Computed values

r2SCAN predicts that rhombohedral Ba2Zn(BO3)2 (space group R-3m) has a hole mass (in the ab plane) of 1.2 m_e and a hole mass (along c) of 6.8 m_e. r2SCAN gives beta-HfB2O5 a hole mass (at 16° from the normal to the ab plane) of 2.9 m_e, a hole mass (at 16° from a) of 5.9 m_e and a hole mass (along b) of 7.3 m_e. r2SCAN+rVV10 gives orthorhombic Cs3Ca2H7 (space group Cmmm) a hole mass (along a) of 0.87 m_e, a hole mass (along c) of 0.97 m_e and a hole mass (along b) of 1.8 m_e. r2SCAN predicts that orthorhombic HoErAg2Se4 (space group Cmm2) has a hole mass (along c) of 0.57 m_e, a hole mass (along a) of 0.58 m_e and a hole mass (along b) of 0.58 m_e.